YZrSn2 (Pm) | HSE06 hybrid DFT | unit cell volume (Z = 1): 99.44 Å³ | volume per atom: 24.86 Å³
Al₃BAs₄ (#25) | DFT-LDA | unit cell volume (8 atoms): 159.2 Å³
Pb₂MgMoO₆ (lead magnesium molybdenum oxide) (#12) | PET-OMat-S (machine-learned potential) | unit cell volume: 260.2 Å³ | number of formula units Z: 2
Ru3Ir2ZnSi4 (C2/m) | r2SCAN meta-GGA | unit cell volume (40 atoms): 508.0 Å³ | volume per atom: 12.70 Å³
Cd₂Gd₂NiPtGe₄ (#21) | r2SCAN meta-GGA | unit cell volume: 381.0 Å³ | number of formula units Z: 2 | volume per atom: 19.05 Å³
CuAl2-type FeGe₂ | revPBE | unit cell volume: 176.0 Å³ | number of formula units Z: 4
NbSe₂ (niobium selenide) (#8) | r2SCAN+D3(BJ) | unit cell volume: 132.0 Å³ | number of formula units Z: 2
Sr7Cu16ZnO24 (P1) | r2SCAN meta-GGA | unit cell volume: 624.5 Å³ | number of formula units Z: 1 | volume per atom: 13.01 Å³
Ga₂Al₂GeSb₂Te (#16) | r2SCAN meta-GGA | unit cell volume: 893.8 Å³ | number of formula units Z: 4
ScZr₂AgCu₂Al₃ (#38) | WC | unit cell volume: 306.3 Å³ | number of atoms in the cell: 18
TiBi₂FeO₆ (titanium bismuth iron oxide) (#146) | optPBE-vdW | unit cell volume (hexagonal axes, Z = 3): 392.6 Å³ | volume per atom: 13.09 Å³
HgGaSSe (R3m) | HSE06+D3(BJ) | unit cell volume (hexagonal axes, Z = 6): 551.1 Å³
Rh₂AgIn₃ intermetallic (#123) | MS2 | unit cell volume (6 atoms): 103.9 Å³
MgZn₇Si₄ (magnesium zinc silicide) (#215) | BEEF-vdW | unit cell volume: 215.5 Å³ | number of formula units Z: 1
PbCl2-type SrF₂ | GGA-PBE | unit cell volume (12 atoms): 184.3 Å³
Sr₂Fe₂Si₂C (#12) | r2SCAN meta-GGA | unit cell volume: 263.3 Å³ | number of atoms in the cell: 14 | volume per atom: 18.81 Å³
Ba₂CuZn₂Sb₃ (barium copper zinc antimonide) (#194) | HSE06 hybrid DFT | unit cell volume (16 atoms): 470.1 Å³
Rh3Sn2 (P-3m1) | r2SCAN meta-GGA | unit cell volume (Z = 1): 89.20 Å³
Sc4InN5 (R-3m) | PET-MAD-S 1.6 (machine-learned potential) | unit cell volume (hexagonal axes, 30 atoms): 345.3 Å³
Sn₂Si (tin silicide) (#74) | vdW-DF | unit cell volume: 391.0 Å³ | number of formula units Z: 4 | volume per atom: 32.58 Å³
La₆SiPb₂ (#38) | r2SCAN meta-GGA | unit cell volume (Z = 2): 586.5 Å³ | volume per atom: 32.59 Å³
MgRh₂Al intermetallic (#123) | r2SCAN+rVV10 | unit cell volume (4 atoms): 55.18 Å³
TiIn intermetallic (#123) | WC | unit cell volume: 36.77 Å³ | number of atoms in the cell: 2
Hf₂W₃N₆ (hafnium tungsten nitride) (#193) | r2SCAN meta-GGA | unit cell volume: 244.0 Å³ | number of formula units Z: 2